Calculated properties

orthorhombic C4H14F5InN2 in Ibam, No. 72, hole-type charge carriers by r2SCAN with spin–orbit coupling (remark: The holes are so heavy that they may hop rather than move in bands, which the calculation assumes) => (PF/τ)_max (300 K) 10 ×10¹⁰ W/(m K² s), (PF/τ)_max (600 K) 12 ×10¹⁰ W/(m K² s), (PF/τ)_max (900 K) 11 ×10¹⁰ W/(m K² s)
LiNbO3-type SnZnO3 in R3c, No. 161, hole-type charge carriers by r2SCAN with spin–orbit coupling => (PF/τ)_max (300 K) 22 ×10¹⁰ W/(m K² s), (PF/τ)_max (600 K) 35 ×10¹⁰ W/(m K² s), (PF/τ)_max (900 K) 38 ×10¹⁰ W/(m K² s)
stannite CdCu2GeS4, conduction electrons by r2SCAN with spin–orbit coupling (remark: The undoped crystal's own electrons and holes change the coefficient by 10 μV/K or more up to 10¹⁸ per cm³ at 900 K, and the second set's often at heavier doping and lower temperature too. Those values hang on the gap, and on giving electrons and holes the same relaxation time. r2SCAN usually makes a gap too narrow. HSE06 gives these bands a gap of 1.60 eV) => largest ratio of power factor to scattering time at 300 K with a thermopower of at least 100 μV/K in magnitude 1.5 ×10¹⁰ W/(m K² s), largest ratio of power factor to scattering time at 600 K with a thermopower of at least 100 μV/K in magnitude 4.0 ×10¹⁰ W/(m K² s), largest ratio of power factor to scattering time at 900 K with a thermopower of at least 100 μV/K in magnitude 12 ×10¹⁰ W/(m K² s)
monoclinic Ag4K2S3 in C2/m, No. 12, conduction electrons by HSE06 with spin–orbit coupling => (PF/τ)_max (300 K) 2.3 ×10¹⁰ W/(m K² s), (PF/τ)_max (600 K) 5.9 ×10¹⁰ W/(m K² s), (PF/τ)_max (900 K) 9.2 ×10¹⁰ W/(m K² s)